{"compound": "Cu2Co2MoTi3", "space_group": "P4mm, No. 99", "method": "WC", "calculated bandgap [eV]": 0.00}
{"compound": "RaRhF5", "space_group": "Immm", "method": "DFT-r2SCAN", "occupation n_4d per Rh atom": 7.1, "DOS-weighted average of E − E_VBM over occupied Rh 4d states [eV]": -2.09, "occupation n_2p per F atom": 5.6, "DOS-weighted average of E − E_VBM over occupied F 2p states [eV]": -4.05}
{"compound": "Sn3In3Mg2", "space_group": "Pmmm, No. 47", "method": "DFT-r2SCAN", "second-order elastic constant C44 [GPa]": 4.3, "second-order elastic constant C55 [GPa]": 19.8, "second-order elastic constant C66 [GPa]": 4.7}
{"compound": "CoMn5", "space_group": "Cmmm, No. 65", "method": "DFT-r2SCAN", "volume [A^3/atom]": 13.6}